Compound & Symmetry & Functional & Remark & Result \\
\hline
hcp Os & - & DFT (PBEsol) & - & unit cell volume (2 atoms) 27.81 Å³ \\
W2Mn2LaSr3O12 & P1 & r2SCAN+U & - & unit cell volume (Z = 1) 261.0 Å³; volume per atom 13.05 Å³ \\
Bi3Se4Br & C2/m & r2SCAN+rVV10 & - & unit cell volume 921.3 Å³; number of atoms in the cell 32 \\
Zn6Cu2Ag2LuLa & Imm2 & DFT (r2SCAN) & - & unit cell volume 413.3 Å³; number of formula units Z 2 \\
Mn3O2F2 & C2/m & r2SCAN+U & - & unit cell volume 178.9 Å³; number of formula units Z 2 \\
cerium iron cobalt germanide (CeFe3CoGe) & P3m1 & r2SCAN+rVV10 & - & unit cell volume 91.32 Å³; number of formula units Z 1 \\
Hf3Ru3GeAs2 & P-62m & DFT (r2SCAN) & - & unit cell volume 144.8 Å³; number of formula units Z 1; volume per atom 16.09 Å³ \\
Cs2SnBr3I3 & Fmm2 & DFT (PBE) & - & unit cell volume 1601 Å³; number of atoms in the cell 36 \\
Re2SSeTe2 & R3m & DFT (LDA) & doubtful: it relaxed to a cell whose proportions differ from the given one's by over 8% & unit cell volume (hexagonal axes) 367.2 Å³; number of formula units Z 3; volume per atom 20.40 Å³ \\
hafnium rhodium arsenide (HfRhAs) & P63mc & DFT (r2SCAN) & - & unit cell volume 214.9 Å³; number of atoms in the cell 12 \\
cesium thallium fluoride (CsTl3F4) & R3m & DFT (r2SCAN) & - & unit cell volume (hexagonal axes, 24 atoms) 589.2 Å³; volume per atom 24.55 Å³ \\
BiScSb2Te6 & R3m & rVV10 & - & unit cell volume (hexagonal axes) 1014 Å³; number of atoms in the cell 30; volume per atom 33.80 Å³ \\
erbium silicide (ErSi2) & P6/mmm & rev-vdW-DF2 & - & unit cell volume (3 atoms) 55.44 Å³ \\
lutetium tantalum oxide (LuTaO4) & C2/m & MACE-MPA-0 (machine-learned potential) & - & unit cell volume 360.0 Å³; number of atoms in the cell 24 \\
Al5GaN2P3As & Cm & DFT (PBEsol) & - & unit cell volume 405.3 Å³; number of atoms in the cell 24 \\
magnesium zinc tin oxide (MgZnSnO4) & Imma & DFT (LDA) & - & unit cell volume 313.1 Å³; number of atoms in the cell 28 \\